Calculated properties

tetragonal Zr2AgIn in I4/mmm, #139 was studied in r2SCAN meta-GGA, where its volume-normalised absorption cross-section of a small spherical particle in water over 400–700 nm equals 17 μm²/μm³ and its volume-normalised absorption cross-section of a small spherical particle in water over 700–1350 nm equals 7.5 μm²/μm³.
Within HSE06+SOC, conduction electrons in wurtzite SiC is found to have a thermoelectric power at 300 K and a carrier density of 1e+18 cm⁻³ of -418 uV/K, a thermoelectric power at 300 K and a carrier density of 1e+19 cm⁻³ of -226 uV/K and a thermoelectric power at 300 K and a carrier density of 1e+20 cm⁻³ of -75 uV/K.
Within r²SCAN+U, monoclinic SrNi2F8 in C2, #5 is found to have a B/G ratio of 1.70, a longitudinal elastic wave velocity (vl) of 4.52 km s⁻¹, a vt of 2.60 km s⁻¹, a Debye velocity of 2.88 km s⁻¹, a θD of 367 K and a κ_min of 0.99 W/(m K).
GaN covered by a-Ti0.6P0.4O2.2 was studied in r²SCAN with hybrid band edges (remark: a learned potential made the glass; this method failed a lab check: barrier for electrons), where its conduction band offset (insulator relative to the semiconductor) equals 1.394 eV.
Within r²SCAN+rVV10, cubic BaF2(111) on a β-K2SO4(100) substrate is found to have a work per unit area to separate the interface into two free surfaces of 0.303 J/m², a minimum interfacial distance of 2.42 Å and an interfacial dipole energy of 0.595 eV.
Within r²SCAN+rVV10, Pm-3m ScAl3(111) on I4/m CsAgO(101) is found to have a minimum interfacial distance of 1.76 Å and an interfacial dipole energy of 3.19 eV.
Within r²SCAN+rVV10, the (100) surface of InF in P4/nmm (ending in InF over InF) is found to have a surface energy γ of 0.3 J/m².
Sb on Sn's site in Cu2ZnSnS4 in Pmn21 was studied in r²SCAN with HSE06 band edges, where its (0/+1) level relative to the valence band maximum equals 0.53 eV, its (0/+1) level's depth below the conduction band minimum equals 0.70 eV, its (-1/0) level relative to the valence band maximum equals 0.68 eV and its (-1/0) level's depth below the conduction band minimum equals 0.55 eV.
tetragonal Ti2CoRh in P4/mmm, #123 was studied in r2SCAN meta-GGA, where its ΔEf equals -0.6 eV/atom.
tetragonal DyAgSb2 in P4/nmm, #129 was studied in r2SCAN meta-GGA, where its elastic constant C11 equals 122 GPa, its elastic constant C12 equals 66.2 GPa, its elastic constant C13 equals 51.6 GPa, its elastic constant C33 equals 82.7 GPa, its elastic constant C44 equals 34.1 GPa and its elastic constant C66 equals 50.6 GPa.
Within r²SCAN+rVV10, orthorhombic Sc3HfSb4 in Cmmm, #65 is found to have an unscreened plasma energy of the conduction electrons of 3.74 eV, a smallest principal value of unscreened ħω_p of 3.68 eV, a lowest bulk plasmon energy of 16.34 eV, an absorptance averaged over the solar spectrum in the opaque limit of 56 %, a luminous transmittance of a 10 nm thick film of 28 % and a bandwidth of hyperbolic dispersion of 0.00 eV.
Ni3RhAl4 in P4/mmm was studied in r2SCAN meta-GGA, where its averaged Ni self-IFC equals 108 N/m, its averaged Rh self-IFC equals 214 N/m and its averaged Al self-IFC equals 154 N/m.